Computed values

4H SiC(11-20) with a P6₃/mmc Zr(10-10) overlayer by r²SCAN+rVV10 => shortest interfacial contact distance 2.16 Å, interfacial dipole energy -0.85 eV
P2₁/m HfSe₃(001) with a P6₃/mmc Sr(0001) overlayer by r²SCAN+rVV10 => shortest interfacial contact distance 2.99 Å, interfacial dipole energy -2.11 eV
Fm-3m GeTe(111) with a P4₂/mnm Ti₂N(110) overlayer by r²SCAN+rVV10 => shortest interfacial contact distance 2.51 Å, interfacial dipole energy -0.87 eV
P2₁/c La₂SiO₅(100) with a Pm-3m TmAu(110) overlayer by r²SCAN+rVV10 => shortest interfacial contact distance 2.28 Å, interfacial dipole energy 2.18 eV
P-3m1 Ge₂As₂Te₅(0001) with a P-6m2 MoP(0001) overlayer by r²SCAN+rVV10 => shortest interfacial contact distance 2.44 Å, interfacial dipole energy -0.12 eV
I4/m Nb5Se4(100) on I4/mmm Li2CN2(101), fit 2 by r²SCAN+rVV10 => shortest interfacial contact distance 2.38 Å, interfacial dipole energy 1.04 eV
R-3c TeO₃(11-20) with a Cmcm ZrSi₂(001) overlayer by r²SCAN+rVV10 => shortest interfacial contact distance 1.64 Å, interfacial dipole energy -2.15 eV
Fm-3m Cu(100) on Pm-3m SrTiO3(100) by r²SCAN+rVV10 => shortest interfacial contact distance 2.05 Å, interfacial dipole energy 0.599 eV
Cmcm Ta₃N₅(110) with a P4/mmm NbIr(101) overlayer by r²SCAN+rVV10 => shortest interfacial contact distance 2.06 Å, interfacial dipole energy 0.15 eV
R3c LiNbO₃(11-20) with a Fm-3m Pd(100) overlayer by r²SCAN+rVV10 => shortest interfacial contact distance 2.04 Å, interfacial dipole energy 0.31 eV
Pnma SnS(100) with a Fm-3m TaC(100) overlayer by r²SCAN+rVV10 => shortest interfacial contact distance 2.59 Å, interfacial dipole energy 0.14 eV
R3m InGaZnO₄(11-20) with a Cmcm NiB(010) overlayer by r²SCAN+rVV10 => shortest interfacial contact distance 2.07 Å, interfacial dipole energy 0.541 eV
P63/mmc Zn(0001) on C2/c LuNbO4(010) by r²SCAN+rVV10 => shortest interfacial contact distance 2.34 Å, interfacial dipole energy 0.27 eV
P4₁2₁2 SiO₂(001) with a Fm-3m TaN(100) overlayer by r²SCAN+rVV10 => shortest interfacial contact distance 1.75 Å
P-3m1 BaMg₂P₂(10-11) with a P6/mmm BaAg₅(10-10) overlayer by r²SCAN+rVV10 => shortest interfacial contact distance 2.52 Å, interfacial dipole energy 1.17 eV
Pm-3m LaAlO₃(110) with a P6₃/mmc Ti(10-11) overlayer by r²SCAN+rVV10 => shortest interfacial contact distance 2.01 Å, interfacial dipole energy 0.64 eV
Fm-3m Ba₂MgWO₆(100) with a P-43m Cu₃NbS₄(100) overlayer by r²SCAN+rVV10 => shortest interfacial contact distance 1.79 Å
F-43m AlSb(110) with a P6₃/mmc Tb(0001) overlayer by r²SCAN+rVV10 => shortest interfacial contact distance 2.95 Å, interfacial dipole energy -0.87 eV
Fddd RuAl₂(001) with a Fm-3m LaMg₃(111) overlayer by r²SCAN+rVV10 => shortest interfacial contact distance 2.58 Å, interfacial dipole energy -1.45 eV
C2/m Ni₃Sn₄(100) with a Pmmn Ag₃Sn(100) overlayer by r²SCAN+rVV10 => shortest interfacial contact distance 2.48 Å
I4/mmm Ba₄As₂O(110) with a Pnma Ni₂Si(101) overlayer by r²SCAN+rVV10 => shortest interfacial contact distance 2.33 Å, interfacial dipole energy 3.19 eV
Fd-3m Si(111) with a Pnma SrGd₂O₄(100) overlayer, lattice match 2 by r²SCAN+rVV10 => shortest interfacial contact distance 1.69 Å
P3₂21 SiO₂(01-11) with a Pm-3m Ti₃AlC(110) overlayer by r²SCAN+rVV10 => shortest interfacial contact distance 1.95 Å
I4₁md NbAs(001) with an I4/mcm Hf₂Si(101) overlayer by r²SCAN+rVV10 => shortest interfacial contact distance 2.48 Å
C2/m NbSb2(001) on P21/c HfO2(11-1) by r²SCAN+rVV10 => shortest interfacial contact distance 2.06 Å, interfacial dipole energy -0.11 eV
I-42d ZnSiAs₂(101) with a R-3m PtCoO₂(01-12) overlayer by r²SCAN+rVV10 => shortest interfacial contact distance 1.93 Å, interfacial dipole energy 0.47 eV
R3c BiAlO₃(11-20) with a P6₃/mmc V₂AlC(0001) overlayer by r²SCAN+rVV10 => shortest interfacial contact distance 1.96 Å, interfacial dipole energy 1.19 eV
Pnnm Bi₂O₂S(021) with an I4/mmm In(110) overlayer by r²SCAN+rVV10 => shortest interfacial contact distance 2.26 Å
Pnma PbCl₂(001) with a Pnma Co₂Si(100) overlayer by r²SCAN+rVV10 => shortest interfacial contact distance 2.21 Å, interfacial dipole energy -0.342 eV
C2/c Rb₂PaF₇(001) with a P6₃/mmc Be(10-10) overlayer by r²SCAN+rVV10 => shortest interfacial contact distance 1.56 Å, interfacial dipole energy 0.76 eV
P-3m1 La₂O₂S(0001) with a Fm-3m YH₂(111) overlayer by r²SCAN+rVV10 => shortest interfacial contact distance 2.23 Å, interfacial dipole energy 0.972 eV
Fm-3m Co(100) on P-3m1 SrMg2Bi2(0001), fit 3 by r²SCAN+rVV10 => shortest interfacial contact distance 2.54 Å, interfacial dipole energy 1.31 eV